Simulation summary

## Nd₂BaO₄ [#62], for T = 300 K
r²SCAN results
median group speed of heat-carrying modes in the direction of poorest heat conduction: 1.9 km/s
median phonon lifetime (heat-carrying modes, minimum-κ direction): 17 ps

## NiFe₂Mn [#139], (100) slab, 5.2 Å thick film
r²SCAN results
average DOS within approximately ±0.2 eV of the Fermi level: 0.936 states/eV per atom
spin polarization around the Fermi energy: -62.79 %
maximum spin magnetic moment on a single atom: 3.837 μ_B

## NiFeP₆ [#12]
r²SCAN results
volume-normalized absorption cross section of a small nanosphere in water (400–700 nm): 5.8 μm²/μm³
volume-normalized absorption cross section of a small nanosphere in water (700–1350 nm): 1.2 μm²/μm³

## L12 RhMn₃
r²SCAN results
max. phonon frequency: 285 cm⁻¹
average phonon wavenumber: 179 cm⁻¹
Debye temp. (from avg. phonon frequency): 344 K
largest gap in the vibrational density of states (VDOS): 0 cm⁻¹
ZPE: 33.3 meV/atom
specific heat capacity at constant volume cV (T = 298 K): 0.349 J/g·K

## Al₂InLi₃Te₆ [#82]
MVS results
electron band mass: 0.62 m0

## Mg₅CaS₆ [#12]
r²SCAN results
pressure coefficient dω/dp of the highest optical phonon: 4.5 cm-1/GPa
mode Grüneisen parameter of the highest-frequency phonon: 0.97
minimum mode Grüneisen parameter for frequencies at or above 50 cm-1: 0.92
bulk modulus (K): 75 GPa

## Ca4AsPO [I4mm], As vacancy
r2SCAN with HSE06 band edges results
remark: further charges may be stable
zero-phonon line energy E_ZPL for capture of an electron by the defect with charge +2: 1.07 eV
Franck–Condon relaxation energy on electron trapping by the +2 charge state: 0.40 eV
⟨ħω⟩ (e⁻ capture, initial q = +2): 32 meV
lower limit of the Huang-Rhys parameter for electron capture at q = +2: 12.6
classical barrier height Eb for radiationless electron capture at defect charge +2: 0.28 eV
photoluminescence peak energy for radiative recombination of a conduction-band electron with the defect in charge state +2: 0.67 eV

## LaCu7O12 [Im-3]
r²SCAN results
vibrational Helmholtz free energy at 50 K: 68 meV/atom
vibrational Helmholtz free energy at 100 K: 67 meV/atom
vibrational Helmholtz free energy at 200 K: 60 meV/atom
vibrational Helmholtz free energy at 298 K: 46 meV/atom
vibrational Helmholtz free energy at 600 K: -33 meV/atom
vibrational Helmholtz free energy at 1000 K: -194 meV/atom

## Ca2SnS4 [Pnma], at 600 K
r2SCAN+rVV10 results
heat-carrier mean free path (median): 28 nm
median speed of heat-carrying phonons: 2.2 km/s
median phonon lifetime (heat-carrying modes): 10 ps

## C₂₈H₁₂F₄N₄O₂S₂ [#2]
r2SCAN+rVV10 results
mean net atomic charge of C from Bader analysis: 0.30 e
mean net atomic charge of H from Bader analysis: 0.08 e
mean net atomic charge of O from Bader analysis: -1.15 e
mean net atomic charge of N from Bader analysis: -1.22 e
mean net atomic charge of S from Bader analysis: 0.28 e
mean net atomic charge of F from Bader analysis: -0.67 e

## GaN, structure from r2SCAN relaxation
DD-r2SCANH with spin-orbit coupling results
calculated band-gap energy: 3.68 eV
experiment: band gap 3.4 eV (bulk)

## AuBGeO₄ [#82]
HLE17 results
electron band mass: 0.41 m0

## NiFeCr4S8 [F-43m]
r²SCAN results
orbital-resolved DOS at EF for Ni 3d (eV⁻¹ per Ni atom): 0.36
orbital-resolved DOS at EF for Fe 3d (eV⁻¹ per Fe atom): 0.21
orbital-resolved DOS at EF for Cr 3d (eV⁻¹ per Cr atom): 0.043
orbital-resolved DOS at EF for S 3p (eV⁻¹ per S atom): 0.021

## Ba₃Ge₆O₁₂N₂ [#147]
r²SCAN results
root-mean-square displacement of Ba along one axis at 0 K: 0.041 Å
root-mean-square displacement of Ge along one axis at 0 K: 0.037 Å
root-mean-square displacement of O along one axis at 0 K: 0.062 Å
root-mean-square displacement of N along one axis at 0 K: 0.055 Å

## Tl₂Se [#164]
r2SCAN+rVV10 results
volume per atom: 31.5 Å^3/atom

## AgPd₆Sc [#123]
r²SCAN results
real permittivity ε′ at 633 nm: 2.6
imaginary part of the dielectric function at 633 nm: 17

## YZrSe3 [C2]
r2SCAN+rVV10 results
yttrium 4d occupation number per atom: 2.0
zirconium 4d occupation number per atom: 2.8
selenium 4p occupation number per atom: 4.6
Se 4p-band center vs. EF (occupied states): -3.94 eV

## Rb2Na2AuBr2Cl [P2/m]
r²SCAN results
heat of formation: -1.50 eV per atom

## Y₆AsS₅ [#12]
r²SCAN results
C44: 77.7 GPa
C55: 78.2 GPa
C66: 54.2 GPa
C15: -32.8 GPa
C25: 32.6 GPa
C35: 0.1 GPa

## Ir₂TiZrCa [#119]
r²SCAN results
magnitude of the Zr quadrupole coupling constant: 35.5 MHz
highest Zr NQR frequency: 10.7 MHz
electric field gradient (EFG) Vzz at titanium nuclei: 3.04 ×10²¹ V/m²
titanium electric field gradient (EFG) asymmetry parameter: 0.00
magnitude of the Ti quadrupole coupling constant: 18.1 MHz
highest Ti NQR frequency: 3.89 MHz

## ZnPd₂Ba₆, (11-20) thin film, roughly 8 angstroms thick, using the ordered phase's crystallographic axes, outermost barium atoms replaced by lanthanum
HSE06 results
calculated band-gap energy: 0.00 eV

## Zr3Ni3Sb4 [I-43d], electrons
r2SCAN with spin–orbit coupling results
remark: The undoped crystal's own electrons and holes change the coefficient by 10 μV/K or more up to 10¹⁹ per cm³ at 600 K and up to 10¹⁹ at 900 K, and the second set's often at heavier doping and lower temperature too. Those values hang on the gap, and on giving electrons and holes the same relaxation time. HSE06 gives these bands a gap of 0.55 eV
S at carrier concentration 1e+18 cm⁻³ and T = 900 K: -171 μV/K
S at carrier concentration 1e+19 cm⁻³ and T = 900 K: -219 μV/K
S at carrier concentration 1e+20 cm⁻³ and T = 900 K: -220 μV/K
S at carrier concentration 1e+21 cm⁻³ and T = 900 K: -97 μV/K

## BaAs₂ [#7]
r2SCAN with spin–orbit coupling results
remark: The undoped crystal's own electrons and holes change the coefficient by 10 μV/K or more up to 10¹⁹ per cm³ at 600 K and up to 10²⁰ at 900 K, and the second set's often at heavier doping and lower temperature too. Those values, of which some even have their sign reversed, hang on the gap, and on giving electrons and holes the same relaxation time. r2SCAN usually makes a gap too narrow. HSE06 gives these bands a gap of 0.82 eV
intrinsic conductivity per unit relaxation time (σ/τ) along the best-conducting principal axis at T = 300 K: 0.00015 ×10¹⁸ per Ω m s
intrinsic conductivity per unit relaxation time (σ/τ) along the best-conducting principal axis at T = 600 K: 0.069 ×10¹⁸ per Ω m s
intrinsic conductivity per unit relaxation time (σ/τ) along the best-conducting principal axis at T = 900 K: 0.66 ×10¹⁸ per Ω m s
intrinsic conductivity per relaxation time σ/τ at 300 K along the second most conductive axis: 0.00010 ×10¹⁸ per Ω m s
intrinsic conductivity per relaxation time σ/τ at 600 K along the second most conductive axis: 0.036 ×10¹⁸ per Ω m s
intrinsic conductivity per relaxation time σ/τ at 900 K along the second most conductive axis: 0.30 ×10¹⁸ per Ω m s

## SnPO₄Cl [#15]
HSE06 results
calculated band-gap energy: 4.63 eV